DFT results

Task: estimate the DFT (r2SCAN) result for La2 Ni1 Zn1 (space group R3m).
Answer: formation energy -0.25 eV per atom

Q: What does B3LYP give for Ba2B6O9(OH)4 (space group P21)?
A: The formation energy is -2.44 eV per atom.

Q: What does hybrid DFT (HSE06) give for a V_O center in amorphous ZnSnO₃ (mean over sites) (remark: this method missed its lab check; a learned potential made the glass)?
A: The vertical level above valence band (charge +1 to +2) is 1.06 eV, the vertical level below conduction band (charge +1 to +2) is 1.46 eV, the vertical level above valence band (charge 0 to +1) is 0.61 eV and the vertical level below conduction band (charge 0 to +1) is 1.90 eV.

Q: What does DFT (r2SCAN) give for L10 PdCd?
A: The interband ε2 (3 eV) is 6.9 and the interband ε2 (5 eV) is 5.4.

Task: estimate the hybrid DFT (HSE06) result for Al1 B2 Be1 F1 O6 Sr1 (space group R3).
Answer: calculated least direct gap 5.89 eV

Q: What does rev-vdW-DF2 give for Pd1 S3 Si1 (space group Pmma)?
A: The density is 3.60 g/cm³ and the energy above competing phases is 63 meV/atom.

Task: estimate the DFT (r2SCAN) result for Ag1 Sc2 Zn3 (space group Fmmm).
Answer: colour CIELAB (L*) 76, colour CIELAB (a*) 6, colour CIELAB (b*) 5 and colour CIELAB (C*) 8

Task: estimate the r2SCAN+U result for TaVO4 (space group P21/c) (at 600 K).
Answer: lattice thermal conductivity within one 100 nm grain (a) 3.7 W/(m K), lattice thermal conductivity within one 100 nm grain (b) 4.4 W/(m K) and lattice thermal conductivity within one 100 nm grain (c) 5.8 W/(m K)

Q: What does DFT (r2SCAN) give for La5 Mg4 Y1 (space group P4/mmm)?
A: The nearest neighbours (La–Mg) is 3.44 Å and the nearest neighbours (La–Y) is 3.67 Å.

Q: What does hybrid DFT (HSE06) give for Cl6 Fr2 Mo1 (space group Fm3̄m)?
A: The sizes of the largest moments within atomic spheres (Mo) is 1.40 μB.

Task: estimate the vdW-DF-C09 result for Au2 Cu1 (space group P6̄2m).
Answer: density of states within about 0.2 eV of the Fermi level 0.282 states/eV per atom

Task: estimate the r2SCAN with HSE06 band edges result for a V_Bi center in Bi2 Br1 Nd1 O4 (space group P4/mmm).
Answer: unpaired electrons (charge +1) 2, unpaired electrons (charge 0) 1, unpaired electrons (charge -1) 0.00 and unpaired electrons (charge -3) 0.00

Task: estimate the hybrid DFT (HSE06) result for Li14MnCuO9 (space group P3) (+3% biaxial strain in the (0001) plane, other dimensions held).
Answer: net magnetic moment 0.24 μB per atom

Task: estimate the r2SCAN+rVV10 result for S3 Sb4 (space group R3̄m).
Answer: formation energy -0.15 eV per atom

Q: What does r2SCAN+rVV10 give for As2 Bi1 Ca2 (space group P4/mbm)?
A: The resistivity times mean free path along worst axis is 55.7 ×10⁻¹⁶ Ω m².

Task: estimate the DFT-PBEsol result for Au1 Cs1 Mg1 Se2 (space group Cmme).
Answer: formation energy -0.95 eV per atom